Simulation summary

Crystal	Space group	System	Method	Result	observed
LaRh3B	Pm-3m	-	PET-OMAD-S (machine-learned potential)	lowest optical phonon at the zone centre (negative if imaginary) 111.4 cm⁻¹; mean linear thermal expansion coefficient at 300 K 8.350 10⁻⁶/K; mean Grüneisen parameter at 300 K 1.668; heat capacity at constant pressure at 300 K 113.25 J/(mol K); entropy at 298.15 K 165.95 J/(mol K)	-
γ-CuTi-type AgZr	-	-	DFT-PBEsol	lowest optical phonon at the zone centre (negative if imaginary) 128.7 cm⁻¹; mean linear thermal expansion coefficient at 300 K 9.690 10⁻⁶/K; mean Grüneisen parameter at 300 K 1.690; heat capacity at constant pressure at 300 K 49.46 J/(mol K); entropy at 298.15 K 75.74 J/(mol K)	-
L12 Co₃Ta	No. 221	-	DFT-PBEsol	lowest optical phonon at the zone centre (negative if imaginary) 172.4 cm⁻¹; mean linear thermal expansion coefficient at 300 K 7.891 10⁻⁶/K; mean Grüneisen parameter at 300 K 1.903; heat capacity at constant pressure at 300 K 95.84 J/(mol K); entropy at 298.15 K 113.08 J/(mol K)	-
ZnMgSe₂	No. 160	-	DFT-PBEsol	lowest optical phonon at the zone centre (negative if imaginary) 50.71 cm⁻¹; mean electronic relative permittivity 6.006; mean linear thermal expansion coefficient at 300 K 6.202 10⁻⁶/K; mean Grüneisen parameter at 300 K 0.644; heat capacity at constant pressure at 300 K 93.52 J/(mol K); entropy at 298.15 K 138.64 J/(mol K)	-
ZnCdSSe	No. 156	-	PET-OMAD-S (machine-learned potential)	lowest optical phonon at the zone centre (negative if imaginary) 46.36 cm⁻¹; mean linear thermal expansion coefficient at 300 K 5.545 10⁻⁶/K; thermal expansion coefficient across the c axis at 300 K 2.469 10⁻⁶/K; thermal expansion coefficient along the c axis at 300 K 11.70 10⁻⁶/K; mean Grüneisen parameter at 300 K 0.588; heat capacity at constant pressure at 300 K 94.24 J/(mol K)	-
wurtzite GaP	No. 186	-	DFT-PBEsol	lowest optical phonon at the zone centre (negative if imaginary) 73.16 cm⁻¹; mean linear thermal expansion coefficient at 300 K 4.811 10⁻⁶/K; thermal expansion coefficient across the c axis at 300 K 4.737 10⁻⁶/K; thermal expansion coefficient along the c axis at 300 K 4.960 10⁻⁶/K; mean Grüneisen parameter at 300 K 0.672; heat capacity at constant pressure at 300 K 43.78 J/(mol K)	GaP (F-43m): linear thermal expansion coefficient = 4.65 10⁻⁶/K (300 K), Grüneisen parameter = 0.76 (high-temperature value, thermal expansion), heat capacity = 43.8 J/(mol K) (298 K); GaP (zincblende, F-43m): linear thermal expansion coefficient = 5.3 10⁻⁶/K (single crystal, 300 K, n-type, 1-8e16 cm-3)
CuAu-ordered Ga₂AsSb	-	-	PET-OMAD-S (machine-learned potential)	lowest optical phonon at the zone centre (negative if imaginary) 66.20 cm⁻¹; mean linear thermal expansion coefficient at 300 K 8.289 10⁻⁶/K; thermal expansion coefficient across the c axis at 300 K 7.212 10⁻⁶/K; thermal expansion coefficient along the c axis at 300 K 10.44 10⁻⁶/K; mean Grüneisen parameter at 300 K 0.869; heat capacity at constant pressure at 300 K 95.04 J/(mol K)	-
In4P3As	P-4m2	-	DFT-PBEsol	lowest optical phonon at the zone centre (negative if imaginary) 51.62 cm⁻¹; mean linear thermal expansion coefficient at 300 K 4.663 10⁻⁶/K; mean Grüneisen parameter at 300 K 0.610; heat capacity at constant pressure at 300 K 183.84 J/(mol K); entropy at 298.15 K 271.84 J/(mol K)	-
ZnCdSeTe	No. 156	-	DFT-PBEsol	lowest optical phonon at the zone centre (negative if imaginary) 35.05 cm⁻¹; mean linear thermal expansion coefficient at 300 K 6.067 10⁻⁶/K; thermal expansion coefficient across the c axis at 300 K 8.318 10⁻⁶/K; thermal expansion coefficient along the c axis at 300 K 1.566 10⁻⁶/K; mean Grüneisen parameter at 300 K 0.608; heat capacity at constant pressure at 300 K 96.84 J/(mol K)	-
Fe₂BaP₂	No. 139	-	PET-OMAD-S (machine-learned potential)	lowest optical phonon at the zone centre (negative if imaginary) 99.94 cm⁻¹; mean linear thermal expansion coefficient at 300 K 15.23 10⁻⁶/K; mean Grüneisen parameter at 300 K 1.584; heat capacity at constant pressure at 300 K 110.95 J/(mol K); entropy at 298.15 K 132.50 J/(mol K)	-
PbPdHf	No. 216	-	PET-OMAD-S (machine-learned potential)	lowest optical phonon at the zone centre (negative if imaginary) 124.9 cm⁻¹; mean linear thermal expansion coefficient at 300 K 10.54 10⁻⁶/K; mean Grüneisen parameter at 300 K 1.969; heat capacity at constant pressure at 300 K 73.80 J/(mol K); entropy at 298.15 K 121.35 J/(mol K)	-
TiTaC₂	No. 123	-	DFT-PBEsol	lowest optical phonon at the zone centre (negative if imaginary) 240.6 cm⁻¹; mean linear thermal expansion coefficient at 300 K 5.256 10⁻⁶/K; thermal expansion coefficient across the c axis at 300 K 5.306 10⁻⁶/K; thermal expansion coefficient along the c axis at 300 K 5.155 10⁻⁶/K; mean Grüneisen parameter at 300 K 1.721; heat capacity at constant pressure at 300 K 72.04 J/(mol K)	-
stannite ZnCu₂GeSe₄	-	-	PET-OMAD-S (machine-learned potential)	lowest optical phonon at the zone centre (negative if imaginary) 62.66 cm⁻¹; mean linear thermal expansion coefficient at 300 K 7.367 10⁻⁶/K; mean Grüneisen parameter at 300 K 0.804; heat capacity at constant pressure at 300 K 190.40 J/(mol K); entropy at 298.15 K 296.56 J/(mol K)	-
Hf2Si	I4/mcm	-	DFT-PBEsol	lowest optical phonon at the zone centre (negative if imaginary) 108.2 cm⁻¹; mean linear thermal expansion coefficient at 300 K 6.888 10⁻⁶/K; thermal expansion coefficient across the c axis at 300 K 5.487 10⁻⁶/K; thermal expansion coefficient along the c axis at 300 K 9.689 10⁻⁶/K; mean Grüneisen parameter at 300 K 1.467; heat capacity at constant pressure at 300 K 70.29 J/(mol K)	-
otavite (CdCO₃)	-	-	DFT-PBEsol	lowest optical phonon at the zone centre (negative if imaginary) 89.05 cm⁻¹; mean linear thermal expansion coefficient at 300 K 8.243 10⁻⁶/K; mean Grüneisen parameter at 300 K 1.009; heat capacity at constant pressure at 300 K 81.85 J/(mol K); entropy at 298.15 K 98.00 J/(mol K)	linear thermal expansion coefficient = -2.13 10⁻⁶/K (calcite type, in the basal plane, 298 K), heat capacity = 82.39 J/(mol K) (G0_2 (calcite type), 298.15 K), standard entropy = 25.2 cal/(mol K) (298 K)
matlockite-type BaFCl	P4/nmm	at 3 GPa	PET-OMAD-S (machine-learned potential)	lowest optical phonon at the zone centre (negative if imaginary) 80.79 cm⁻¹; mean linear thermal expansion coefficient at 300 K 16.93 10⁻⁶/K; thermal expansion coefficient across the c axis at 300 K 18.42 10⁻⁶/K; thermal expansion coefficient along the c axis at 300 K 13.96 10⁻⁶/K; mean Grüneisen parameter at 300 K 1.683; heat capacity at constant pressure at 300 K 72.15 J/(mol K)	-